Simulation summary

monoclinic GeTa2O6 in Cc, #9, neutral oxygen-site vacancy (V_O), lattice site 4a (0.06 0.08 0.3), μ_O at the O-rich limit | r2SCAN | unrelaxed formation energy: 5.72 eV | change of net moment: 0.0 μB
orthorhombic CaZnO2 in Pmmn, #59 | revTPSS (remark: doubtful: it includes the strain energy of another functional's geometry) | energy of formation: -2.1 eV/atom
YV2Ge2 in I4/mmm | mBEEF | density of states within about 0.2 eV of the Fermi level: 0.376 states/eV per atom
cubic Rh7Bi in Fm-3m, #225 | r2SCAN | states at the Fermi level: 1.06 per eV per atom
wurtzite-kesterite copper zinc silicon sulfide | r2SCAN | rms displacement along one axis (Zn, 0 K): 4.7 pm | rms displacement along one axis (Zn, 300 K): 10.2 pm
Mn6Fe7 in R-3m | r2SCAN | mean energy of a set of vacancies: 1.72 eV
Dy2Zn(SO4)2(TeO3)2 in P-1 | r2SCAN shifted to the HSE06 gap | refractive index at long wavelengths: 1.81 | electronic permittivity: 3.28 | refractive index at 589 nm: 1.84 | birefringence at long wavelengths: 0.082 | birefringence at 589 nm: 0.090 | Abbe number: 46
Fe5NiIr4 in P4/mmm | r2SCAN | states at the Fermi level per eV per atom of its element (Fe 3d): 0.30 | states at the Fermi level per eV per atom of its element (Ni 3d): 0.53 | states at the Fermi level per eV per atom of its element (Ir 5d): 0.26
HfCo4Al8 in I4/mmm | r2SCAN (remark: metallic, and in good metals electrons carry most of the heat) | bulk over shear modulus: 1.54 | longitudinal sound speed: 7.01 km/s | transverse sound speed: 4.14 km/s | mean sound speed: 4.59 km/s | Debye temperature: 574 K | minimum lattice thermal conductivity: 1.5 W/(m K)
monoclinic K2BaPaTe4 in P2/m, #10 | r2SCAN+rVV10 | mean Bader charge (K): 0.80 e | mean Bader charge (Ba): 1.38 e | mean Bader charge (Pa): 1.95 e | mean Bader charge (Te): -1.23 e
hexagonal Li10Ba2Cu19 in P-6m2, #187 | r2SCAN | shear modulus: 21 GPa | Young's modulus: 54 GPa
orthorhombic W2Co5Ir in Amm2, #38 | r2SCAN | elastic constant (C44): 146 GPa | elastic constant (C55): 117 GPa | elastic constant (C66): 116 GPa
rhombohedral La6TeO12 in R-3, #148, for T = 300 K | r2SCAN | frequency below which heat is carried in 100 nm grains (50%): 63 cm-1 | frequency below which heat is carried in 100 nm grains (90%): 156 cm-1
monoclinic RhGeTe in P21/c, #14 | HSE06 | calculated least direct gap: 1.01 eV | calculated band gap with spin-orbit coupling: 0.66 eV | calculated least direct gap with spin-orbit coupling: 1.01 eV
monoclinic Fe2P3S in Pm, #6 | r2SCAN | mean Bader basin volume (Fe): 9.5 Å³ | mean Bader basin volume (P): 14.6 Å³ | mean Bader basin volume (S): 15.4 Å³
chalcopyrite BeSiAs2(110) surface | r2SCAN | surface energy: 1.0 J/m2